DFT results

r2SCAN+rVV10 run on orthorhombic GeS finished: conventional cell volume (Z = 4) = 167.9 Å³
DFT-PBEsol run on Ni3B (space group Pnma, orthorhombic) finished: conventional cell volume = 145.6 Å³, number of formula units Z = 4
PET-MAD-S 1.6 (machine-learned potential) run on NaBaAgSnSe4 (space group I-4, tetragonal) finished: conventional cell volume (Z = 2) = 467.3 Å³, volume per atom = 29.20 Å³
BEEF-vdW run on Hg3Zn3S4Te2 (space group P3m1) finished: conventional cell volume = 324.6 Å³, number of atoms in the cell = 12
BEEF-vdW run on WO3 (space group P21/c, monoclinic) finished: conventional cell volume (Z = 4) = 226.0 Å³
DFT-r2SCAN run on SrRhPtSi2 (space group I-4m2, tetragonal) finished: conventional cell volume (Z = 2) = 179.2 Å³
r2SCAN+D3(BJ) run on ZrS5 (space group Cmcm, orthorhombic) finished: conventional cell volume (24 atoms) = 533.0 Å³
r2SCAN+rVV10 run on AlAsO3 (space group R-3, rhombohedral) finished: conventional cell volume (hexagonal axes) = 369.9 Å³, number of formula units Z = 6, volume per atom = 12.33 Å³
DFT-PBEsol run on ScVIr6 (space group P4/mmm, tetragonal) finished: conventional cell volume (8 atoms) = 113.7 Å³
SCAN run on Mg2Rh6C (space group Fm-3m, cubic) finished: conventional cell volume (36 atoms) = 477.8 Å³, volume per atom = 13.27 Å³
DFT-r2SCAN run on HfZr2N4 (space group Cmcm, orthorhombic) finished: conventional cell volume (Z = 4) = 340.2 Å³
MACE-MPA-0 (machine-learned potential) run on Hg4Zn4Se5S3 (space group P1, triclinic) finished: conventional cell volume = 409.8 Å³, number of formula units Z = 1
SevenNet-l3i5 (machine-learned potential) run on In2ZrN2S2 (space group P-6m2, hexagonal) finished: conventional cell volume (Z = 1) = 126.4 Å³
DFT-PBEsol run on ZrGe (space group P21/m, monoclinic) finished: conventional cell volume (Z = 2) = 73.16 Å³, volume per atom = 18.29 Å³
r2SCAN-L run on Ir2Si (space group Fm-3m, cubic) finished: conventional cell volume = 180.0 Å³, number of formula units Z = 4
DFT-PBEsol run on Zr4RhGe (space group I422, tetragonal) finished: conventional cell volume = 230.5 Å³, number of atoms in the cell = 12
DFT-r2SCAN run on LaZrSb (space group I4/mmm, tetragonal) finished: conventional cell volume (Z = 4) = 339.7 Å³
DFT-r2SCAN run on Ta2Si (space group Pnma, orthorhombic) finished: conventional cell volume = 194.8 Å³, number of formula units Z = 4, volume per atom = 16.23 Å³
DFT-HSE06 run on NaTe (space group C2/m, monoclinic) finished: conventional cell volume (8 atoms) = 246.1 Å³
DFT-r2SCAN run on MgIrRhAl (space group F-43m, cubic) finished: conventional cell volume = 221.6 Å³, number of atoms in the cell = 16, volume per atom = 13.85 Å³
PET-OMAD-S (machine-learned potential) run on BiSbSeTe2 (space group Imm2) finished: conventional cell volume (20 atoms) = 594.9 Å³
r2SCAN+D3(BJ) run on W3MoS2Se6 (space group P3m1) finished: conventional cell volume (12 atoms) = 238.0 Å³
DFT-r2SCAN run on TiSi (space group P63/mmc, hexagonal) finished: conventional cell volume (Z = 2) = 59.36 Å³
DFT-r2SCAN run on FeSn2 (space group Fddd, orthorhombic) finished: conventional cell volume (Z = 16) = 945.1 Å³